First-principles data

[r²SCAN+U shifted to the HSE06 gap] Ba2BiCoO5 (Cmc21): refractive index at long wavelengths = 2.13, electronic permittivity = 4.53, refractive index at 589 nm = 2.27, birefringence at long wavelengths = 0.055, birefringence at 589 nm = 0.073, onset of direct absorption at 1 per μm = 2.61 eV